First-principles data

At the r2SCAN+rVV10 level, Cs2SrP2O7 (space group C2/c) shows a magnetic moment of 0.00 μB per formula unit.
According to r2SCAN, Fe₂H₈Zr₃ (space group Cmmm, No. 65) has a magnetic moment of 0.00 μB per formula unit.
According to HSE06, VNiIrPt (space group Pmmm) (remark: another spin order may be lower) has a magnetic moment of 2.22 μB per formula unit.
At the r2SCAN level, CuInMg₂S₄ (space group I4̄2m, No. 121) shows a magnetic moment of 0.00 μB per formula unit.